Simulation summary

* melt-quenched amorphous aluminum lithium silicon phosphorus oxide (Li/(Al+Li+Si+P) = 0.25, Si/(Al+Li+Si+P) = 0.13, P/(Al+Li+Si+P) = 0.12): r2SCAN with HSE06's shift (remark: a learned potential made the glass) calculated band gap energy by the Tauc method 6.292 eV, n(633 nm) 1.602
* Zn3MoO5 (P3): r2SCAN average volume per atom 12.0 A^3/atom